Computed values

the cesium aluminum bromide CsAlBr4 (#62) was studied in r2SCAN+rVV10 (remark: has imaginary modes), where its min. phonon freq. (imag. as negative) equals -10 cm^-1, its phonon cut-off frequency ν_max equals 438 cm^-1 and its highest zone-centre LO frequency equals 438 cm^-1. Within DFT (r2SCAN), SbO(SO4) (P-1) (remark: has imaginary modes) is found to have a min. phonon freq. (imag. as negative) of -77 cm^-1, a phonon cut-off frequency ν_max of 1267 cm^-1 and a highest zone-centre LO frequency of 1258 cm^-1. Within DFT (r2SCAN), MoO3 (P4/nmm) (remark: has imaginary modes) is found to have a min. phonon freq. (imag. as negative) of -328 cm^-1. Ga2Ge2O7 (#14) was studied in DFT (r2SCAN) (remark: has imaginary modes), where its min. phonon freq. (imag. as negative) equals -32 cm^-1, its phonon cut-off frequency ν_max equals 1079 cm^-1 and its highest zone-centre LO frequency equals 1079 cm^-1. the vanadium sulfide V5S4 (#87) was studied in DFT (r2SCAN) (remark: has imaginary modes), where its min. phonon freq. (imag. as negative) equals -44 cm^-1 and its phonon cut-off frequency ν_max equals 395 cm^-1.